DFT results

With r²SCAN shifted to the HSE06 gap + SOC, we obtain for BaMgGe (space group P6_3/mmc) a calculated offset of the absorption onset above the band gap of 0.26 eV, a direct absorption edge (α = 10 μm⁻¹) of 1.01 eV, a direct optical absorption coefficient α at λ = 589 nm of 50 per μm and an ideal solar cell efficiency η (thickness L = 0.5 μm, direct absorption) of 1.3 %. With r²SCAN shifted to the HSE06 gap, we obtain for RuOsSb4 (space group P2/m) a calculated offset of the absorption onset above the band gap of 0.63 eV, a direct absorption edge (α = 10 μm⁻¹) of 1.55 eV, a direct optical absorption coefficient α at λ = 589 nm of 16 per μm and an ideal solar cell efficiency η (thickness L = 0.5 μm, direct absorption) of 10.9 %. Calculations on Na3Y3NpSe8 (space group R-3m) with r²SCAN+rVV10 shifted to the HSE06 gap yield a calculated offset of the absorption onset above the band gap of 0.14 eV, a direct absorption edge (α = 10 μm⁻¹) of 3.17 eV, a direct optical absorption coefficient α at λ = 589 nm of 0.00 per μm and an ideal solar cell efficiency η (thickness L = 0.5 μm, direct absorption) of 9.8 %. Calculations on RuI3Br (space group P21/m) with r²SCAN+rVV10 shifted to the HSE06 gap yield a calculated offset of the absorption onset above the band gap of 0.32 eV, a direct absorption edge (α = 10 μm⁻¹) of 1.16 eV, a direct optical absorption coefficient α at λ = 589 nm of 30 per μm and an ideal solar cell efficiency η (thickness L = 0.5 μm, direct absorption) of 18.0 %. With r²SCAN shifted to the HSE06 gap, we obtain for AgAuHF6 (space group P1) a calculated offset of the absorption onset above the band gap of 0.11 eV, a direct absorption edge (α = 10 μm⁻¹) of 2.72 eV, a direct optical absorption coefficient α at λ = 589 nm of 0.00 per μm and an ideal solar cell efficiency η (thickness L = 0.5 μm, direct absorption) of 8.4 %. With r²SCAN+rVV10 shifted to the HSE06 gap, we obtain for HgCdS2 (space group Pnma) a calculated offset of the absorption onset above the band gap of 0.47 eV, a direct absorption edge (α = 10 μm⁻¹) of 2.58 eV, a direct optical absorption coefficient α at λ = 589 nm of 6.9 per μm and an ideal solar cell efficiency η (thickness L = 0.5 μm, direct absorption) of 19.5 %. Calculations on Ba5Co4MnO14 (space group P2_1) with r²SCAN+U shifted to the HSE06 gap yield a calculated offset of the absorption onset above the band gap of 0.09 eV, a direct absorption edge (α = 10 μm⁻¹) of 2.75 eV, a direct optical absorption coefficient α at λ = 589 nm of 5.9 per μm and an ideal solar cell efficiency η (thickness L = 0.5 μm, direct absorption) of 23.0 %. With r²SCAN shifted to the HSE06 gap, we obtain for Y3ScS6 (space group Pnnm) a calculated offset of the absorption onset above the band gap of 0.57 eV, a direct absorption edge (α = 10 μm⁻¹) of 3.29 eV, a direct optical absorption coefficient α at λ = 589 nm of 1.7 per μm and an ideal solar cell efficiency η (thickness L = 0.5 μm, direct absorption) of 16.5 %.